First-principles data

We ran PET-MAD-S 1.6 (machine-learned potential) on NaTl (space group Fd-3m) and found that its unit cell volume is 420.3 Å³ and its number of formula units Z is 8. We ran PBE on Au1 Rb1 Te1 (space group Pmma, #51) and found that its volume of the conventional unit cell (6 atoms) is 250.0 Å³ and its volume per atom is 41.66 Å³. When Al1 Cu2 In1 O4 (space group P$\bar{3}$m1, #164) is calculated with PBEsol, the unit cell volume is 93.84 Å³ and the number of formula units Z is 1. When Cr1 Na2 O4 Rb1 (space group I$\bar{4}$2m, #121) is calculated with r²SCAN+U, the unit cell volume (16 atoms) is 248.3 Å³. When ordered KTa$_{0.5}$Nb$_{0.5}$O$_{3}$ (space group Fm$\bar{3}$m, #225) is calculated with PET-OMat-S (machine-learned potential), the unit cell volume is 528.0 Å³ and the number of atoms in the cell is 40. We ran r²SCAN+rVV10 on C$_{11}$H$_{9}$N$_{3}$O$_{2}$ (space group P2$_{1}$, #4) and found that its conventional cell volume (50 atoms) is 462.5 Å³. We ran r²SCAN+D3(BJ) on ordered CaI$_{0.5}$Cl$_{1.5}$ (space group Cm, #8) and found that its unit cell volume (24 atoms) is 759.3 Å³ and its volume per atom is 31.64 Å³. When CuCd2GaTe4 (space group I-42m) is calculated with HSE06, the cell volume (Z = 2) is 501.4 Å³. When B2 CaHg is calculated with PBEsol, the unit cell volume (2 atoms) is 51.54 Å³. When As2 Mo2 Ta4 W1 (space group I4/mmm, #139) is calculated with r²SCAN+rVV10, the volume of the conventional unit cell is 299.0 Å³, the number of formula units Z is 2 and the volume per atom is 16.61 Å³. We ran r²SCAN+D3(BJ) on Mo3 S8 Sn1 (space group P$\bar{6}$m2, #187) and found that its volume of the conventional unit cell (Z = 1) is 227.3 Å³. We ran PBEsol on Ge5 P16 Si7 (space group P1, #1) and found that its unit cell volume is 574.4 Å³ and its number of formula units Z is 1. When Au3 Nb2 (space group Immm, #71) is calculated with vdW-DF2, the unit cell volume (Z = 2) is 193.9 Å³. We ran SCAN+rVV10 on MgCdSe2 (space group P1) and found that its unit-cell volume is 210.8 Å³ and its number of formula units Z is 2. We ran PET-OMat-S+D3(BJ) (machine-learned potential) on C2 Hf1 Si1 (space group P6$_{3}$mc, #186) and found that its cell volume V is 104.4 Å³ and its number of formula units Z is 2. When C1 Sn3 Ta1 (space group Pm$\bar{3}$m, #221) is calculated with r²SCAN, the unit-cell volume is 98.37 Å³, the number of atoms in the cell is 5 and the volume per atom is 19.67 Å³. We ran r²SCAN on Co13Ir3 (space group P4/mmm) and found that its unit cell volume (Z = 1) is 190.2 Å³. When tantalum digermanide (TaGe$_{2}$) (space group Fddd, #70) is calculated with PET-MAD-S 1.6 (machine-learned potential), the conventional cell volume is 382.7 Å³ and the number of formula units Z is 8. We ran r²SCAN+D3(BJ) on Si1 Yb1 (space group Cmcm, #63) and found that its cell volume V is 179.4 Å³ and its number of formula units Z is 4. When Cu1 Pd1 Sr2 (space group Cm, #8) is calculated with PBEsol, the unit cell volume is 247.5 Å³, the number of atoms in the cell is 8 and the volume per atom is 30.94 Å³. When Br3 Cs1 Zn1 (space group P6$_{3}$/mmc, #194) is calculated with PBE, the unit cell volume (Z = 2) is 340.3 Å³. When CaPbZr2O6 (space group Pmm2) is calculated with MACE-MPA-0 (machine-learned potential), the volume of the conventional unit cell is 150.5 Å³ and the number of atoms in the cell is 10. We ran r²SCAN on gallium sesquioxide (Ga$_{2}$O$_{3}$) (space group Cmc2$_{1}$, #36) and found that its unit cell volume is 406.0 Å³ and its number of atoms in the cell is 40. When indium(II) sulfide (InS) (space group P31m, #157) is calculated with r²SCAN, the cell volume is 310.0 Å³ and the number of atoms in the cell is 12. When Al2 As7 Sc5 (space group C2/m, #12) is calculated with PBEsol, the volume of the unit cell is 546.2 Å³ and the number of atoms in the cell is 28. We ran PBEsol on As1 Sc3 Se1 (space group P2$_{1}$/m, #11) and found that its cell volume (Z = 2) is 210.3 Å³. When rubidium tellurite (Rb$_{2}$TeO$_{3}$) (space group P321, #150) is calculated with optB86b-vdW, the cell volume V (12 atoms) is 271.7 Å³. We ran LDA on C11b Cr$_{2}$Al (space group I4/mmm, #139) and found that its volume of the unit cell (Z = 2) is 71.31 Å³ and its volume per atom is 11.88 Å³. When Ag1 Au1 Cu1 Sn2 (space group P3m1, #156) is calculated with optB88-vdW (remark: doubtful: it relaxed to a cell whose proportions differ from the given one's by over 8%), the conventional cell volume (5 atoms) is 105.9 Å³. When Se8 Tl3 U3 V1 (space group R$\bar{3}$m, #166) is calculated with r²SCAN+rVV10, the conventional cell volume (hexagonal axes, 45 atoms) is 1340 Å³. When As2 Ba4 N1 P1 Zn2 (space group Pm, #6) is calculated with SevenNet-l3i5 (machine-learned potential), the volume of the unit cell is 300.0 Å³ and the number of formula units Z is 1. When Sc4CSb2 (space group I4/mmm) is calculated with r²SCAN, the cell volume is 293.0 Å³, the number of formula units Z is 2 and the volume per atom is 20.93 Å³.